Computed values

PaBiO4 in P4/mmm, No. 123 by DFT (r2SCAN) => D_calc 10.21 g cm⁻³, decomposition energy ΔEd (compound minus competing phases) -36 meV per atom, E_coh 6.16 eV/atom